optB88-vdW predicts that Se4 Sn1 W1 [Imma, #74] has a cell volume (Z = 4) of 652.5 Å³.
GGA-PBEsol predicts that LaSc3N4 [P-6m2] has a cell volume of 122.7 Å³, a number of atoms in the cell of 8 and a volume per atom of 15.34 Å³.
r²SCAN+D3(BJ) predicts that As1 Ca2 Cl1 Mg2 Se2 [Imm2, #44] has a cell volume of 368.9 Å³ and a number of formula units Z of 2.
SevenNet-l3i5 (machine-learned potential) gives C1 Si1 Sn3 [Cm, #8] a cell volume (Z = 4) of 472.4 Å³.
r²SCAN gives ordered Hf<sub>0.5</sub>Ti<sub>0.5</sub>Pd<sub>2</sub> [P4/mmm, #123] a cell volume (6 atoms) of 96.30 Å³ and a volume per atom of 16.05 Å³.
r²SCAN+rVV10 gives Ba1 Cl6 Sr1 Zn1 [P2<sub>1</sub>, #4] a cell volume of 471.1 Å³ and a number of formula units Z of 2.
GGA-PBEsol gives Al1 In1 O4 Zn1 [Imma, #74] a cell volume (Z = 4) of 310.0 Å³ and a volume per atom of 11.07 Å³.
r²SCAN predicts that Ag1 Ga1 Hf4 N2 [P-6m2, #187] has a cell volume (8 atoms) of 125.8 Å³.
rev-vdW-DF2 gives Ge5 Sb2 Se8 [Cm, #8] a cell volume (30 atoms) of 729.6 Å³.
r²SCAN+rVV10 predicts that GaAlS3 [Cmc21] has a cell volume (20 atoms) of 391.2 Å³.
PET-OMat-S (machine-learned potential) predicts that Al1 As3 Ga1 In2 Sb1 [Pmm2, #25] has a cell volume (8 atoms) of 224.2 Å³.
r²SCAN predicts that Sr4HgSi [P21/m] has a cell volume of 428.0 Å³ and a number of atoms in the cell of 12.
r²SCAN+SOC gives Ag1 Al3 [C2/c, #15] a cell volume (16 atoms) of 261.6 Å³.
GGA-PBEsol gives LiFeZr2O6 [R3] a cell volume (hexagonal axes) of 341.0 Å³ and a number of atoms in the cell of 30.
r²SCAN+rVV10 gives spinel ZnGa<sub>2</sub>O<sub>4</sub> [Fd-3m, #227] a cell volume of 573.4 Å³ and a number of atoms in the cell of 56.
GGA-PBEsol predicts that Fe3 Ni3 Pt4 Ru2 [P2/m, #10] (remark: not the ground state) has a cell volume of 153.6 Å³ and a number of formula units Z of 1.